Simulation summary

* Sb<sub>2</sub>F<sub>5</sub> (P2, No. 3): r2SCAN+rVV10 energy of formation -2.35 eV per atom
* La<sub>3</sub>MnAl<sub>3</sub>Sn<sub>2</sub> (P-62m, No. 189): DFT (r2SCAN) log moment slope with log volume 0.50, hydrostatic bulk modulus 63.0 GPa
* W2TaNbC4 (Pmmm), on the lattice of Ti2TaNbC4: r2SCAN+SOC density of states within about 0.2 eV of the Fermi level 0.400 states/eV per atom
* RhIrGe4 (C2/c): DFT (r2SCAN) plasma frequency 5.56 eV, rms Fermi velocity 7.22 ×10⁵ m/s, resistivity times mean free path 12.3 ×10⁻¹⁶ Ω m², lowest plasma frequency 5.51 eV, highest plasma frequency 5.66 eV, resistivity times mean free path along best axis 12.0 ×10⁻¹⁶ Ω m²
* Zr<sub>3</sub>Zn<sub>3</sub>N (Fd-3m, No. 227), (211) face: DFT (r2SCAN) surface energy 1.89 J/m²
* K<sub>2</sub>ErBiTe<sub>4</sub> (P2/m, No. 10): r2SCAN+rVV10 mean Bader charge (K) 0.79 e, mean Bader charge (Er) 1.81 e, mean Bader charge (Bi) 0.91 e, mean Bader charge (Te) -1.08 e
* CaAgBi (P6<sub>3</sub>mc, No. 186), (10-10) face, 4.2 Å thick film: HSEsol surface ionization energy 4.29 eV
* zinc-blende cadmium sulfide: DFT (r2SCAN) rms displacement along one axis (S, 0 K) 5.4 pm, rms displacement along one axis (S, 300 K) 13.4 pm, rms displacement along one axis (Cd, 0 K) 4.8 pm, rms displacement along one axis (Cd, 300 K) 14.8 pm